Calculated properties

Task: estimate the DFT (r2SCAN) result for Ba16Pt8O23Se (space group Amm2).
Answer: magnetic moment 0.00 μB/formula unit

Task: estimate the DFT (r2SCAN) result for K2Cd2SnSb (space group P-6m2) (remark: the magnetic order is undecided).
Answer: magnetic moment 0.60 μB/formula unit

Task: estimate the DFT-PBEsol result for RuCo4InGa2 (space group I4/mmm) (remark: another spin order may be lower).
Answer: magnetic moment 0.96 μB/formula unit

Q: What does DFT (r2SCAN) give for ZrZnTl (space group P63/mmc)?
A: The magnetic moment is 0.00 μB/formula unit.